Crystal	Symmetry	Method	Monolayer strain on release from the crystal [%]	Bulk layer spacing d [Å]	Closest interlayer contact distance [Å]
TiHTeI	R3m, No. 160	r²SCAN+rVV10	0.0	7.38	4.12
Nb2CSe2	P-3m1, No. 164	r²SCAN+rVV10	0.0	9.08	3.72